Simulation summary

CaMgCu in P4/nmm
functional: r²SCAN
cell volume (6 atoms): 138.4 Å³